CaCd2P2 [P-3m1] | DFT-r2SCAN | B_0 62 GPa
In2GaPAs2 [I-4m2] | DFT-PBEsol | B_0 63 GPa